Calculated properties

r2SCAN run on Sc4AgIn in C2/m, #12 finished: (ρλ)_max (worst transport axis) = 37.7 ×10⁻¹⁶ Ω m², transport spin polarisation = -18 %
r2SCAN+rVV10 and r2SCAN run on ordered Mg0.5Cd0.5Te in P3m1, #156 finished: Froehlich coupling parameter of the electron polaron = 0.442, stabilisation energy of the electron polaron = 11 meV, polaronic electron mass = 0.15 m0, valence-band Fröhlich constant = 0.998, binding energy E_pol of a hole polaron = 26 meV, polaron mass for holes = 1.1 m0
PET-OMat-S (machine-learned potential) run on ScNi5 in F-43m, #216 finished: speed of sound (longitudinal, polycrystalline) = 5.874 km/s, S-wave velocity of the polycrystalline material = 3.148 km/s, Debye temperature from elastic wave velocities = 452.5 K
GFN1-xTB (tight binding) run on SiGe in P-4m2, +3% uniaxial strain along [100] finished: cell volume per atom = 23.4 Å3/atom
r2SCAN run on monoclinic arsenic(III) telluride, Te 3d XPS peak, reference: NiTe2, in space group 164 finished: E_B measured from E_VBM = 572.41 eV, core-level binding energy shift = -0.21 eV, initial-state term of the binding energy shift ΔE_B = -0.51 eV, screening contribution to ΔE_B = 0.29 eV
r2SCAN run on Nb3NiRu2 in Cmmm, #65 finished: N_4d(E_F) of Nb in states/(eV·Nb atom) = 0.55, N_3d(E_F) of Ni in states/(eV·Ni atom) = 0.34, N_4d(E_F) of Ru in states/(eV·Ru atom) = 0.35
rev-vdW-DF2 run on Zr5Au3 in P4/mmm finished: cell volume per atom = 20.5 Å3/atom
HSE06 run on Cs2WO2S2 in C2/c, #15 finished: calculated direct band gap = 3.837 eV
HSE06 run on Cu2MgSiSe4 in I-42m, (105) surface, ending in Se over Cu, Si, Se and Se, from the bulk band edges finished: E_vac − E_CBM = 3.66 eV
r2SCAN run on Ti3GaC2 in P63/mmc finished: plasma frequency ω_p = 3.6 eV, Fermi velocity v_F (rms) = 0.47 ×10⁶ m/s, spin-summed Fermi-level DOS = 0.28 per eV per atom, electron-phonon coupling strength = 0.23, transport EPC parameter = 0.27, phonon energy at which the cumulative transport electron-phonon coupling reaches half its total = 23 meV
PBEsol run on Cd2HgZnSe3S in Pmm2, -2.4% biaxial strain in the (001) plane finished: cell volume per atom = 25.3 Å3/atom
r2SCAN run on La2Rh4Ge3Si in P-4m2 finished: (ρλ)_max (worst transport axis) = 38.6 ×10⁻¹⁶ Ω m²